Simulation summary

Within r²SCAN, ZrTiZn17 (R3m) is found to have a volume of the conventional unit cell (hexagonal axes, 57 atoms) of 831.1 Å³ and a volume per atom of 14.58 Å³.

BeZn3SeTeS2 (Pmm2) was studied in HSE06, where its cell volume V equals 169.3 Å³ and its number of atoms in the cell equals 8.

Within r²SCAN, GeSiO4 (P-3m1) is found to have a conventional cell volume of 224.8 Å³ and a number of formula units Z of 2.

Within PBE, Ag2InAu (P4/mmm) is found to have a cell volume (Z = 1) of 76.01 Å³ and a volume per atom of 19.00 Å³.

HfAuAl (F-43m) was studied in r²SCAN, where its conventional cell volume equals 244.1 Å³ and its number of formula units Z equals 4.

Within PBEsol, NpRu2Si2 (I4/mmm) is found to have a cell volume (Z = 2) of 160.9 Å³.

Within r2SCAN+U, fayalite (Fe2SiO4) is found to have a volume of the unit cell of 309.7 Å³ and a number of atoms in the cell of 28.

CdHg3Se2STe (Cm) was studied in PET-MAD-S 1.6 (machine-learned potential), where its unit cell volume equals 480.3 Å³, its number of formula units Z equals 2 and its volume per atom equals 30.02 Å³.

scheelite-type EuMoO4 was studied in r2SCANh, where its unit cell volume equals 339.4 Å³ and its number of formula units Z equals 4.

SeO2 (P4_2/mbc) was studied in revPBE, where its volume of the conventional unit cell equals 471.8 Å³, its number of formula units Z equals 8 and its volume per atom equals 19.66 Å³.

Mg3Be3NiO8 (C2/m) was studied in r²SCAN, where its cell volume V equals 245.6 Å³ and its number of atoms in the cell equals 30.

Within HSE06, Na2HgSiSSe3 (Cm) is found to have a cell volume of 407.6 Å³ and a number of formula units Z of 2.